First-principles data

| Compound | Symmetry | Method | Result |
|---|---|---|---|
| fcc Ni | - | LDA | volume of the unit cell 40.18 Å³; number of atoms in the cell 4; volume per atom 10.04 Å³ |
| NaBeP | P63/mmc, #194 | optPBE-vdW | volume of the unit cell 103.7 Å³; number of atoms in the cell 6 |
| ZrFeSb | F-43m, #216 | r2SCAN | volume of the unit cell (12 atoms) 235.1 Å³ |
| L12 ScAl3 | Pm-3m, #221 | PBEsol | volume of the unit cell (4 atoms) 67.33 Å³ |
| NaLiInGaS4 | I-4 | PBEsol | volume of the unit cell 369.7 Å³; number of formula units Z 2 |
| Ca2Bi2TeCl5 | R-3m, #166 | r2SCAN+rVV10 | volume of the unit cell (hexagonal axes) 1786 Å³; number of formula units Z 6; volume per atom 29.77 Å³ |
| Al5P4Sb | Imm2 | SG4 | volume of the unit cell (20 atoms) 435.3 Å³ |
| SnGe | F-43m, #216 | CHGNet 0.3.0 (machine-learned potential) | volume of the unit cell 243.4 Å³; number of formula units Z 4 |
| Ti2AlC MAX phase | P63/mmc | r2SCAN | volume of the unit cell 110.8 Å³; number of atoms in the cell 8 |
| Mg2AlGe2P5 | P21 | r2SCAN | volume of the unit cell 871.2 Å³; number of formula units Z 4; volume per atom 21.78 Å³ |
| SrCaH4 | Pmn21, #31 | PET-OMat-S+D3(BJ) (machine-learned potential) | volume of the unit cell 154.1 Å³; number of atoms in the cell 12 |
| AlBP2 | P-4m2 | r2SCAN | volume of the unit cell 63.64 Å³; number of formula units Z 1 |
| LiMn2Se2S | Cmc21, #36 | r2SCAN | volume of the unit cell (Z = 4) 557.5 Å³ |
| K2Sn2O3 | R32, #155 | r2SCAN+rVV10 | volume of the unit cell (hexagonal axes) 435.1 Å³; number of formula units Z 3; volume per atom 20.72 Å³ |
| GaAl3O6 | R-3, #148 | PET-MAD-S 1.6 (machine-learned potential) | volume of the unit cell (hexagonal axes, 30 atoms) 280.1 Å³ |
| NiRh2Zn3 | P-3m1, #164 | r2SCAN | volume of the unit cell (12 atoms) 153.2 Å³ |
| Cd2Hg3S5 | R3m | PBEsol+D3(BJ) | volume of the unit cell (hexagonal axes) 737.3 Å³; number of atoms in the cell 30; volume per atom 24.58 Å³ |
| AgPb2YSe4 | C2/m, #12 | r2SCAN+rVV10 | volume of the unit cell 423.8 Å³; number of formula units Z 2 |
| YMg12 | I4/mmm, #139 | r2SCAN | volume of the unit cell (26 atoms) 612.8 Å³ |
| La2ScCu | P4mm, #99 | SCAN | volume of the unit cell 107.5 Å³; number of atoms in the cell 4 |
| Ra3Si6O9N4 | P3, #143 | r2SCAN | volume of the unit cell (22 atoms) 322.3 Å³; volume per atom 14.65 Å³ |
| Mg3ZnO2S2 | C2 | MACE-MPA-0 (machine-learned potential) | volume of the unit cell 267.2 Å³; number of formula units Z 2 |
| D023 ZrAl3 | - | r2SCAN+D3 | volume of the unit cell (Z = 4) 271.2 Å³ |
| Sr5P2O2 | Ima2, #46 | r2SCAN+rVV10 | volume of the unit cell (36 atoms) 924.5 Å³ |